DFT results

compound  symmetry  functional  result
tetragonal Mg2PtIn  P4/mmm  r2SCAN  number of 5d electrons per platinum atom in filled states 9.4; Pt 5d-band center vs. EF (occupied states) -3.59 eV; number of 5s electrons per indium atom in filled states 1.4; In 5s-band center vs. EF (occupied states) -5.51 eV; number of 5p electrons per indium atom in filled states 2.8; In 5p-band center vs. EF (occupied states) -3.05 eV
tetragonal Y5PdIn4  P4/mmm  r2SCAN  number of 4d electrons per yttrium atom in filled states 2.1; Y 4d-band center vs. EF (occupied states) -2.06 eV; number of 4d electrons per palladium atom in filled states 9.3; Pd 4d-band center vs. EF (occupied states) -3.42 eV; number of 5s electrons per indium atom in filled states 1.2; In 5s-band center vs. EF (occupied states) -5.85 eV
tetragonal Ta4MnFe3  P4/mmm  r2SCAN  number of 5d electrons per tantalum atom in filled states 4.0; Ta 5d-band center vs. EF (occupied states) -2.84 eV; number of 3d electrons per manganese atom in filled states 6.0; Mn 3d-band center vs. EF (occupied states) -1.98 eV; number of 3d electrons per iron atom in filled states 6.8; Fe 3d-band center vs. EF (occupied states) -2.19 eV
orthorhombic HfSnTe3  Pnma  r2SCAN+rVV10  number of 5p electrons per tellurium atom in filled states 4.4; occupied Te 5p band center relative to the valence band maximum -2.63 eV
trigonal Mn2RhTe6  P-31m  r2SCAN+rVV10  number of 5p electrons per tellurium atom in filled states 4.3; Te 5p-band center vs. EF (occupied states) -3.12 eV
monoclinic PbBi4S7  Cm  r2SCAN+rVV10  number of 3p electrons per sulfur atom in filled states 4.7; occupied S 3p band center relative to the valence band maximum -2.25 eV
trigonal TlLaCdCl6  P-31c  r2SCAN+rVV10  number of 4d electrons per cadmium atom in filled states 10; occupied Cd 4d band center relative to the valence band maximum -6.97 eV; number of 3p electrons per chlorine atom in filled states 5.5; occupied Cl 3p band center relative to the valence band maximum -1.79 eV
tetragonal YTi2Ga4  I4/mmm  r2SCAN  number of 4d electrons per yttrium atom in filled states 2.2; Y 4d-band center vs. EF (occupied states) -2.25 eV; number of 3d electrons per titanium atom in filled states 2.9; Ti 3d-band center vs. EF (occupied states) -1.50 eV; number of 4s electrons per gallium atom in filled states 1.1; Ga 4s-band center vs. EF (occupied states) -6.77 eV
monoclinic Ag2Mo3O10  C2/m  r2SCAN  number of 4d electrons per silver atom in filled states 9.8; occupied Ag 4d band center relative to the valence band maximum -1.89 eV; number of 4d electrons per molybdenum atom in filled states 3.3; occupied Mo 4d band center relative to the valence band maximum -5.53 eV; number of 2p electrons per oxygen atom in filled states 4.8; occupied O 2p band center relative to the valence band maximum -3.87 eV
La2Pd4Al3Si  P-4m2  r2SCAN  number of 3p electrons per aluminum atom in filled states 2.0; Al 3p-band center vs. EF (occupied states) -2.68 eV; number of 3p electrons per silicon atom in filled states 2.8; Si 3p-band center vs. EF (occupied states) -3.05 eV
Ca2CoIn8  P4/mmm  r2SCAN  number of 3d electrons per cobalt atom in filled states 8.0; Co 3d-band center vs. EF (occupied states) -1.42 eV; number of 5s electrons per indium atom in filled states 1.2; In 5s-band center vs. EF (occupied states) -5.35 eV; number of 5p electrons per indium atom in filled states 2.2; In 5p-band center vs. EF (occupied states) -2.96 eV
hexagonal Co2Ta9S6  P-62m  r2SCAN  number of 3d electrons per cobalt atom in filled states 7.8; Co 3d-band center vs. EF (occupied states) -2.69 eV; number of 5d electrons per tantalum atom in filled states 4.0; Ta 5d-band center vs. EF (occupied states) -3.09 eV; number of 3p electrons per sulfur atom in filled states 4.4; S 3p-band center vs. EF (occupied states) -5.21 eV
tetragonal Zr5PdZn4  P4/mmm  r2SCAN  number of 4d electrons per zirconium atom in filled states 3.4; Zr 4d-band center vs. EF (occupied states) -1.92 eV; number of 4d electrons per palladium atom in filled states 9.2; Pd 4d-band center vs. EF (occupied states) -3.84 eV; number of 3d electrons per zinc atom in filled states 9.9; Zn 3d-band center vs. EF (occupied states) -7.39 eV
triclinic C21H10BrClMnNO4  P-1  r2SCAN+rVV10  number of 2p electrons per carbon atom in filled states 2.6; occupied C 2p band center relative to the valence band maximum -5.27 eV; number of 2p electrons per oxygen atom in filled states 4.4; occupied O 2p band center relative to the valence band maximum -5.87 eV; number of 4p electrons per bromine atom in filled states 5.5; occupied Br 4p band center relative to the valence band maximum -1.26 eV
YAlSn  Cmcm  r2SCAN  number of 4d electrons per yttrium atom in filled states 2.2; Y 4d-band center vs. EF (occupied states) -2.19 eV; number of 3p electrons per aluminum atom in filled states 2.1; Al 3p-band center vs. EF (occupied states) -3.55 eV; number of 5s electrons per tin atom in filled states 1.3; Sn 5s-band center vs. EF (occupied states) -7.75 eV
ZrSnSe2  R-3m  r2SCAN+rVV10  number of 4d electrons per zirconium atom in filled states 2.9; number of 5s electrons per tin atom in filled states 1.8; Sn 5s-band center vs. EF (occupied states) -6.55 eV; number of 5p electrons per tin atom in filled states 2.1; Sn 5p-band center vs. EF (occupied states) -2.69 eV; number of 4p electrons per selenium atom in filled states 4.5
monoclinic Cs3ScPu2Te6  C2/m  r2SCAN+rVV10  number of 5p electrons per cesium atom in filled states 6.0; occupied Cs 5p band center relative to the valence band maximum -9.10 eV; number of 3d electrons per scandium atom in filled states 1.6; occupied Sc 3d band center relative to the valence band maximum -2.04 eV; number of 6d electrons per plutonium atom in filled states 2.1; number of 5f electrons per plutonium atom in filled states 5.3
orthorhombic RhPtAuIn  Pmmm  r2SCAN  number of 5s electrons per indium atom in filled states 1.2; In 5s-band center vs. EF (occupied states) -6.31 eV; number of 5p electrons per indium atom in filled states 2.0; In 5p-band center vs. EF (occupied states) -4.24 eV
orthorhombic Sr3Al2Ge2  Immm  r2SCAN  number of 3p electrons per aluminum atom in filled states 2.5; Al 3p-band center vs. EF (occupied states) -2.60 eV; number of 4s electrons per germanium atom in filled states 1.5; Ge 4s-band center vs. EF (occupied states) -8.46 eV; number of 4p electrons per germanium atom in filled states 3.8; Ge 4p-band center vs. EF (occupied states) -2.09 eV
monoclinic Ba3Hf2VO9  C2/m  r2SCAN+U  number of 2p electrons per oxygen atom in filled states 5.1; occupied O 2p band center relative to the valence band maximum -3.00 eV
monoclinic YNi3Ge2  C2/m  r2SCAN  number of 4p electrons per germanium atom in filled states 3.2; Ge 4p-band center vs. EF (occupied states) -3.69 eV
orthorhombic Fe2IrB  Cmcm  r2SCAN  number of 3d electrons per iron atom in filled states 6.7; Fe 3d-band center vs. EF (occupied states) -3.08 eV; number of 5d electrons per iridium atom in filled states 7.9; Ir 5d-band center vs. EF (occupied states) -3.85 eV; number of 2p electrons per boron atom in filled states 2.8; B 2p-band center vs. EF (occupied states) -5.18 eV
orthorhombic antimony(III) oxyfluoride (SbOF)  Pnma  r2SCAN+rVV10  number of 2p electrons per fluorine atom in filled states 5.6; occupied F 2p band center relative to the valence band maximum -3.71 eV
monoclinic Zn2Ti3O8  C2/m  r2SCAN  number of 3d electrons per zinc atom in filled states 9.9; occupied Zn 3d band center relative to the valence band maximum -4.41 eV; number of 3d electrons per titanium atom in filled states 1.9; occupied Ti 3d band center relative to the valence band maximum -3.29 eV; number of 2p electrons per oxygen atom in filled states 5.0; occupied O 2p band center relative to the valence band maximum -2.58 eV
monoclinic Na3AmV2O8  P21/c  r2SCAN  number of 6d electrons per americium atom in filled states 1.2; occupied Am 6d band center relative to the valence band maximum -4.68 eV; number of 5f electrons per americium atom in filled states 6.2; occupied Am 5f band center relative to the valence band maximum -0.60 eV; number of 3d electrons per vanadium atom in filled states 3.0; occupied V 3d band center relative to the valence band maximum -4.93 eV
monoclinic Cd2(SO4)(OH)2  C2/c  r2SCAN  number of 2p electrons per oxygen atom in filled states 5.0; occupied O 2p band center relative to the valence band maximum -2.92 eV
monoclinic La6PTe3S2  C2/m  r2SCAN+rVV10  number of 5d electrons per lanthanum atom in filled states 2.1; number of 4f electrons per lanthanum atom in filled states 0.2; La 4f-band center vs. EF (occupied states) -2.30 eV; number of 3p electrons per phosphorus atom in filled states 3.7; P 3p-band center vs. EF (occupied states) -2.82 eV; number of 5s electrons per tellurium atom in filled states 1.6
trigonal CaY2Se3  P-3m1  r2SCAN  number of 4d electrons per yttrium atom in filled states 2.2; number of 4p electrons per selenium atom in filled states 4.9; Se 4p-band center vs. EF (occupied states) -5.00 eV
orthorhombic Ti3In2Ga  Cmmm  r2SCAN  number of 4s electrons per gallium atom in filled states 1.1; Ga 4s-band center vs. EF (occupied states) -6.78 eV; number of 4p electrons per gallium atom in filled states 2.5; Ga 4p-band center vs. EF (occupied states) -3.09 eV
Y6GaAl2  Immm  r2SCAN  number of 4d electrons per yttrium atom in filled states 2.0; Y 4d-band center vs. EF (occupied states) -1.21 eV; number of 4s electrons per gallium atom in filled states 1.2; Ga 4s-band center vs. EF (occupied states) -6.09 eV; number of 4p electrons per gallium atom in filled states 2.6; Ga 4p-band center vs. EF (occupied states) -1.63 eV
orthorhombic Na5FeF8  Cmmm  r2SCAN+U  number of 3d electrons per iron atom in filled states 5.5; occupied Fe 3d band center relative to the valence band maximum -5.13 eV; number of 2p electrons per fluorine atom in filled states 5.8; occupied F 2p band center relative to the valence band maximum -1.83 eV
monoclinic Bi4InS7  Cm  r2SCAN+rVV10  number of 3p electrons per sulfur atom in filled states 4.6; S 3p-band center vs. EF (occupied states) -4.08 eV